DFT results

## film of Mo(110) on zinc-blende BN(110)
r2SCAN+rVV10 with HSE06 band edges results
remark: this method failed a lab check: a barrier's change between two metals on one substrate
electron barrier: 3.00 eV
hole barrier: 2.80 eV

## AlGaN2(0001) contacted by Ho
r2SCAN with HSE06 band edges results
remark: this method failed its lab check; 4f levels left out
electron barrier: 1.18 eV
hole barrier: 3.00 eV

## film of Ti4O5(101) on cubic CdS(110)
r2SCAN+rVV10 with HSE06 band edges results
remark: this method failed a lab check: a barrier's change between two metals on one substrate
electron barrier: -0.10 eV
hole barrier: 2.21 eV

## AlN(10-10) contacted by HfGa3
r2SCAN with HSE06 band edges results
remark: this method failed its lab check
electron barrier: 2.35 eV
hole barrier: 3.25 eV

## Pm-3m YMg(100) on Pnma Ca2Sn(001)
r2SCAN+rVV10 with HSE06 band edges results
remark: this method failed a lab check: a barrier's change between two metals on one substrate
electron barrier: 0.43 eV
hole barrier: -0.05 eV

## Ga2AsP(001) contacted by Ni5Ga3
r2SCAN with HSE06 band edges results
remark: this method failed its lab check
electron barrier: 1.07 eV
hole barrier: 0.74 eV

## Ge(110) contacted by Hf2Au
r2SCAN with HSE06 band edges results
remark: this method failed its lab check
electron barrier: 0.47 eV
hole barrier: 0.19 eV

## film of TaS2(0001) on SiGe(110)
r2SCAN+rVV10 with HSE06 band edges results
remark: this method failed a lab check: a barrier's change between two metals on one substrate
electron barrier: 0.15 eV
hole barrier: 0.86 eV

## 1L-GaSe contacted by NbN(100)
r2SCAN+rVV10 with HSE06 band edges results
remark: this method failed a lab check: a barrier's change between two contacts, against spectra
electron barrier: 0.32 eV
hole barrier: 2.668 eV

## 1L-TiS3 contacted by Nb(100)
r2SCAN+rVV10 with HSE06 band edges results
remark: the sheet didn't stay whole; this method failed a lab check: a barrier's change between two contacts, against spectra
electron barrier: -0.0594 eV
hole barrier: 1.17 eV

## diamond(111) contacted by TiGe2
r2SCAN with HSE06 band edges results
remark: this method failed its lab check
electron barrier: 4.04 eV
hole barrier: 1.25 eV

## film of TaS2(0001) on rhombohedral InSe(0001)
r2SCAN+rVV10 with HSE06 band edges results
remark: this method failed a lab check: a barrier's change between two metals on one substrate
electron barrier: 1.16 eV
hole barrier: -0.04 eV

## GaN covered by Si0.7Ti0.3O2
r2SCAN with hybrid band edges results
remark: a learned potential made the glass; this method failed a lab check: barrier for electrons
electron barrier: 1.641 eV

## Co2Si on Si(001), with segregated Au
r2SCAN with HSE06 band edges results
remark: this method failed its lab check
electron barrier: 0.68 eV
hole barrier: 0.44 eV

## Si(001) contacted by Ni2Si, with Zn segregated at the interface
r2SCAN with HSE06 band edges results
remark: this method failed its lab check
electron barrier: 0.58 eV
hole barrier: 0.54 eV

## AlSb(001) contacted by Cu
r2SCAN with HSE06 band edges results
remark: this method failed a lab check: a barrier's change between two contacts on one III–V crystal; this method failed a lab check: a barrier's change between two nitrides or other such compounds on Si or Ge
electron barrier: 0.924 eV
hole barrier: 0.647 eV
experiment: Cu on AlSb: Schottky barrier for holes = 0.44 eV (p-type)

## AlN(000-1) contacted by ScCo
r2SCAN with HSE06 band edges results
remark: this method failed its lab check
electron barrier: 1.17 eV
hole barrier: 4.43 eV

## monolayer GaS on VSe2
r2SCAN+rVV10 with HSE06 band edges results
remark: this method failed a lab check: a barrier's change between two contacts, against spectra
electron barrier: 1.58 eV
hole barrier: 1.69 eV

## GaN covered by AlO1.09N0.27
r2SCAN with hybrid band edges results
remark: a learned potential made the glass; this method failed a lab check: barrier for electrons
electron barrier: 2.179 eV

## CaTiO3(001)–Rh(111) interface
r2SCAN+rVV10 with HSE06 band edges results
electron barrier: 0.53 eV

## BP(001) contacted by Au
r2SCAN with HSE06 band edges results
remark: this method failed a lab check: a barrier's change between two contacts on one III–V crystal; this method failed a lab check: a barrier's change between two nitrides or other such compounds on Si or Ge
electron barrier: 1.03 eV
hole barrier: 0.92 eV
experiment: Au on BP: Schottky barrier for holes = 0.87 eV (300 K)

## NiSi(001) contact to Si(001) with gallium substituted for silicon at the interface, 1.12 x 10^14 cm^-2
r2SCAN results
remark: an idealized interface; this method failed its lab check
electron barrier: 0.62 eV
hole barrier: 0.16 eV

## film of Cu3Sn(001) on Ba2ZrO4(001)
r2SCAN+rVV10 with HSE06 band edges results
remark: this method failed a lab check: a barrier's change between two metals on one substrate
electron barrier: 1.24 eV
hole barrier: 3.37 eV

## film of NbPd3(001) on cubic CdSe(100)
r2SCAN+rVV10 with HSE06 band edges results
remark: this method failed a lab check: a barrier's change between two metals on one substrate
electron barrier: 0.42 eV
hole barrier: 0.97 eV